Calculated properties

## FeLa₂BaS₅ (I4/mcm), no spin
DFT-HSE06 results
calculated VBM–CBM gap: 1.33 eV

## PuAgRbSe₃ (Cmcm)
r²SCAN+rVV10 results
ΔEf: -1.31 eV per atom

## La4IrPTe2 (P2/m)
r²SCAN+rVV10 results
distance between the nearest lanthanum and iridium atoms: 2.82 Å
distance between the nearest lanthanum and phosphorus atoms: 2.96 Å
distance between the nearest lanthanum and tellurium atoms: 3.25 Å

## TaV3C2 (Imma)
DFT-r2SCAN results
real part ε1 of the complex permittivity for 633 nm light: 3.0
dielectric loss factor ε″ at 633 nm wavelength: 21

## AuPd₃Ca₂ (R3̄m)
DFT-r2SCAN results
electronic density of states N(EF) with SO coupling: 0.40 per eV per atom

## Ga₃Ti₃C (Fd3̄m)
DFT-r2SCAN results
ΔEf: -0.58 eV per atom

## MoCu₂S₄ (P4̄2m), native copper interstitial, in the growth that favours it most
r²SCAN+rVV10 with HSE06 band edges results
defect formation energy E^f for a mid-gap Fermi level: 0.31 eV

## La2NiSi3 (Fmmm)
DFT-r2SCAN results
elastic constant C11: 203 GPa
elastic constant C12: 50.9 GPa
elastic constant C13: 53.5 GPa
elastic constant C22: 152 GPa
elastic constant C23: 46.0 GPa
elastic constant C33: 205 GPa

## DyCeN₂ (R3̄m)
DFT-HSE06 results
remark: 4f moments left out
maximum absolute local magnetic moment on Ce (atomic-sphere integration): 0.84 Bohr magnetons

## VO₂(R), +2.4% uniaxial strain along [110], other dimensions held
OFR2 results
net magnetization: 0.33 Bohr magnetons per atom

## TbFCl₂ (C2/c)
SevenNet-0 (machine-learned potential) results
mean atomic volume: 21.3 Å³/atom

## AlPd₂Mg₂ (Immm), +1.5% uniaxial strain along [001], other dimensions held
DFT-PBEsol results
min. optical phonon freq. at Γ (imag. as negative): 85.99 cm⁻¹